Computed values

Formula & Symmetry & Method & Result \\
\hline
Mg$_4$CuSe$_5$ & I4/mmm & DFT-PBEsol & unit cell volume 388.7 Å³; number of atoms in the cell 20 \\
Pd$_4$Ag$_2$Hg & Immm & DFT-PBEsol & unit cell volume 220.9 Å³; number of atoms in the cell 14 \\
HfTi$_3$Si$_4$ & Pm & DFT-PBE & unit cell volume (8 atoms) 124.6 Å³ \\
SnS & P2$_1$/m & r2SCAN+rVV10 & unit cell volume 97.03 Å³; number of formula units Z 2 \\